Simulation summary

We ran AMSET (on r²SCAN's bands) on Ba7B4S13 in C2/c and found that its μn (photodiode) is 1.4 cm² V⁻¹ s⁻¹ and its μh (photodiode) is 0.3 cm² V⁻¹ s⁻¹.
When BaAs2O6 in P-31m (wavelength: 193, thickness: 2000, diameter: 80, bias: 5, gap: HSE06, bands: semilocal) is calculated with AMSET (on r²SCAN's bands), the μn (photodiode) is 29.8 cm² V⁻¹ s⁻¹ and the μh (photodiode) is 1.4 cm² V⁻¹ s⁻¹.
We ran AMSET (on r²SCAN's bands) on La3Ga5O12 in Ia-3d (wavelength: 213, thickness: 1200, diameter: 40, bias: 3, gap: HSE06, bands: semilocal) and found that its μn (photodiode) is 122.1 cm² V⁻¹ s⁻¹ and its μh (photodiode) is 4.3 cm² V⁻¹ s⁻¹.